crystal	symmetry	case	functional	remark	result	lab value
monoclinic Pb2InTaO6	C2/m	-	r2SCAN meta-GGA	-	principal EFG component Vzz at the Pb site -7.17 ×10²¹ V/m²; EFG asymmetry parameter η at the Pb site 0.41; principal EFG component Vzz at the In site 2.39 ×10²¹ V/m²; EFG asymmetry parameter η at the In site 1; absolute value of eQV_zz/h at the indium nucleus 44.7 MHz; highest zero-field quadrupole resonance frequency of the In nuclei 6.80 MHz	-
cubic MgCd3Se4	P-43m	-	r²SCAN+rVV10	-	average phonon frequency of the Mg atoms 248 cm⁻¹; average phonon frequency of the Cd atoms 100 cm⁻¹; average phonon frequency of the Se atoms 145 cm⁻¹	-
monoclinic Ba3LaAlGeO8	Pc	temperature: 300	Boltzmann equation in PET-MAD, on a structure that the potential relaxed and DFT didn't	-	average phonon thermal conductivity at room temperature from Boltzmann transport with an ML potential 1.25 W/(m K); highest principal lattice thermal conductivity at room temperature from the Peierls–Boltzmann equation with a machine-learned force field 1.39 W/(m K); lattice thermal conductivity along the least conductive direction at room temperature (BTE, machine-learned potential) 1.02 W/(m K); ratio of maximum to minimum directional lattice thermal conductivity at room temperature from the Boltzmann transport equation with a machine learning interatomic potential 1.37; isotopically pure mean κL at room temperature (MLIP, BTE) 1.25 W/(m K); MLIP-BTE average phonon linewidth normalized by frequency at room temperature 3.64 %	-
rhombohedral CoAl2Cr3S8	R3m	-	r2SCAN meta-GGA	-	absolute value of eQV_zz/h at the chromium nucleus 2.06 MHz; highest zero-field quadrupole resonance frequency of the Cr nuclei 1.10 MHz	-
orthorhombic TmAgSe2	P212121	Se self-interstitial (Se_i)	HSE06 hybrid DFT	4f levels left out	(0/2-) level relative to the valence band maximum 1.33 eV; (0/2-) level's depth below the conduction band minimum 0.72 eV	-
wurtzite GaP	-	-0.8% uniaxial strain parallel to [11-20]	MS1	-	E(ε) − E(0) 0.740 meV/atom; stress along the uniaxial loading direction (positive for tension) -1.495 GPa	-
rhombohedral InHfSe2	R3m	-	r²SCAN+rVV10	-	ΔEf -1.07 eV/atom	-
orthorhombic SrYAgSe3	Pnma	-	r²SCAN + spin-orbit coupling	-	spin-orbit-induced spin splitting in the valence band 0.00 meV; valence-band linear Rashba/Dresselhaus spin-splitting coefficient 0.00 eV Å; energy separation of the spin-split conduction bands 0.00 meV; conduction-band spin-splitting coefficient α 0.00 eV Å	-
monoclinic MgTiI4	P2/m	-	r²SCAN+U+rVV10	-	area-normalized exfoliation energy 12.1 meV/Å²; exfoliation energy 61 meV/atom; ionization potential (IP) of the isolated layer 5.37 eV	-
Y3Pd8Au	R3m	-	r2SCAN meta-GGA	-	average Bader charge of Y 1.77 e; average Bader charge of Pd -0.59 e; average Bader charge of Au -0.62 e	-
orthorhombic Ta2O5	Pnma	-	r2SCAN meta-GGA	-	theoretical energy band gap 3.52 eV	Ta2O5 (phase not stated): band gap = 4.0 eV
KFeH4P4O14	P-1	-	r²SCAN+U+rVV10	-	magnetic ordering temperature in the mean-field approximation 8.0 K; Curie-Weiss temperature θCW -8.0 K; width of the magnon spectrum 0.83 meV; maximum magnon velocity 0.62 km/s	-
tetragonal Hg7Cu	I4/mmm	-	r2SCAN meta-GGA	doubtful: it relaxed to a cell whose proportions differ from the given one's by over 8%	N(E) within ~0.2 eV of EF 0.324 states/eV per atom	-
hexagonal V2AlC(0001) on cubic CdF2(111)	-	-	r²SCAN+rVV10	this method failed a lab check: work of separation	interfacial work of separation 2.24 J/m^2	-
Sc3BO6	Cmc21	-	r2SCAN meta-GGA	-	wavenumber of the most intense Raman band 492 cm⁻¹; percent area of the most intense Raman band 10; absolute Raman scattering efficiency of the strongest line 35 ×10⁻⁹ per cm per sr; total Raman scattering efficiency 350 ×10⁻⁹ per cm per sr; mean ε∞ 4.25	-
monoclinic PdSO4	C2/c	N on the O site (N_O), 8f site at (0.17, 0.06, 0.79)	HSE06 hybrid DFT	-	(0/-) level relative to the valence band maximum 2.21 eV; (0/-) level's depth below the conduction band minimum 0.94 eV	-
tetragonal YMo2Ge2C	P4/mmm	-	r2SCAN meta-GGA	-	single-crystal elastic constant C11 380 GPa; single-crystal elastic constant C12 78.2 GPa; single-crystal elastic constant C13 99.2 GPa; single-crystal elastic constant C33 263 GPa; single-crystal elastic constant C44 57.9 GPa; single-crystal elastic constant C66 56.5 GPa	-
trigonal SrFeRhO6	P312	-	r²SCAN+U and HSE06	-	maximum thickness-shear-mode (TSM) coupling coefficient k² 0.5 %; largest effective transverse piezoelectric coefficient of a clamped film 0.32 C/m2; (e31,f²/ε)_max 0.55 GPa	-
trigonal GaGeAsSe	P3m1	-	HSE06 hybrid DFT	-	theoretical energy band gap 1.15 eV	-
tetragonal K2PbCoO4	I-4	-	r²SCAN+U	-	E_hull 56 meV/atom; theoretical density 5.01 g cm⁻³; formation energy with SOC -1.360 eV/atom	-
monoclinic La6N5S	C2/m	-	r2SCAN meta-GGA	-	nearest-neighbour bond length d(La–N) 2.51 angstrom; nearest-neighbour bond length d(La–S) 2.87 angstrom	-
tetragonal CoAu3Zn4	P4/mmm	-	r2SCAN meta-GGA	-	single-crystal elastic constant C11 150 GPa; single-crystal elastic constant C12 128 GPa; single-crystal elastic constant C13 126 GPa; single-crystal elastic constant C33 157 GPa; single-crystal elastic constant C44 61.2 GPa; single-crystal elastic constant C66 67.5 GPa	-
hexagonal LiBC	P63/mmc	-	optB86b-vdW	-	cell volume per atom 7.6 Å3/atom	-
tetragonal Mg3Ni4Al	P4/mmm	-	r2SCAN meta-GGA	-	unscreened intraband plasma energy 5.18 eV; minimum unscreened plasma energy over polarizations 5.07 eV; first (lowest) plasmon energy 14.91 eV; plasmonic FOM (−Re ε/Im ε) at 633 nm 0.48; absorptance averaged over the solar spectrum in the opaque limit 36 %; light transmittance τv of a 10 nm layer 37 %	-